DFT-r2SCAN gives Ca3MoN4 in Pmn21 a static permittivity of 10.8.
r²SCAN+D3(BJ)-ATM gives Fr2AgBiBr6 in No. 225 a static permittivity of 11.0.
DFT-PBEsol predicts that ordered MgSe0.5Te0.5 in No. 156 has a static permittivity of 7.9.
DFT (LDA) predicts that RbK2Cu3AsP in R3m (remark: doubtful) has a static permittivity of 12.1.